Task: estimate the r2SCAN+rVV10 result for a-Sb44Se56 (at.%) (remark: a learned potential made the glass).
Answer: vibrational entropy at 300 K 5.47 k_B per atom and zero-point energy 21.3 meV/atom

Task: estimate the PBEsol+DMFT at 600 K with a fixed double counting result for Ti4NbC4 [I4/m].
Answer: magnetic ions' share of the states at the poorer edge of the gap by DMFT, taken as 0 if there is no gap or a wide band sets it 0.00 % and electronic heat capacity coefficient by DMFT 10.386 mJ/(mol K²)